Crystal, Symmetry, Theory, E_form [eV atom⁻¹]
BiAlCdS, "R3m, #160", MACE-MPA-0+D3(BJ) (machine-learned potential), -0.31
Pd8Au2Se, Imm2, r²SCAN, -0.08
Cu2Zn2Ga, C2/m, r²SCAN, -0.04
Sc8As4Se3, C2/m, r²SCAN, -1.58
Sc3Te2Se, P-3m1, MS1, -1.29
VMgCs₂F₆, "Fm3̄m, #225", r2SCAN+U, -3.26
Hf3Ge2, P4/mbm, RPBE, -0.65
Al₂GaZn₅, "Immm, #71", r²SCAN, 0.12